Simulation summary

Sr2TiPbO6 (Fm-3m) by WC -> cell volume V 539.2 Å³, number of formula units Z 4
CaMgHg$_2$Zn$_3$S$_7$ (Cm, No. 8) by MACE-MPA-0 (machine-learned potential) -> cell volume V 669.9 Å³, number of formula units Z 2, volume per atom 23.92 Å³
KAu$_5$ (P6/mmm, No. 191) by GGA-PBEsol -> cell volume V 124.6 Å³, number of atoms in the cell 6
2H-CuScO2 (P63/mmc) by GGA-PBEsol -> cell volume V (Z = 2) 100.3 Å³
CaY2AlO5Cl (P4/nmm) by r2SCAN+rVV10 -> cell volume V 267.2 Å³, number of atoms in the cell 20
Ti3CrC (C2/m) by r²SCAN -> cell volume V (Z = 4) 290.2 Å³
CuO (P42/mmc) by BLYP -> cell volume V (4 atoms) 46.90 Å³
Mn4Si4Y (P4_2/n) by GGA-PBE -> cell volume V 262.4 Å³, number of formula units Z 2
CaSnF$_6$ (Fm-3m, No. 225) by r²SCAN -> cell volume V (32 atoms) 597.8 Å³
LiCdCl$_3$ (C2/m, No. 12) by rev-vdW-DF2 -> cell volume V (20 atoms) 496.5 Å³
MgZn5CdS7 (Cm) by r2SCAN+rVV10 -> cell volume V (28 atoms) 573.9 Å³, volume per atom 20.50 Å³
La$_2$GeTiO$_6$ (R-3, No. 148) by GGA-PBEsol -> cell volume V (hexagonal axes) 394.9 Å³, number of formula units Z 3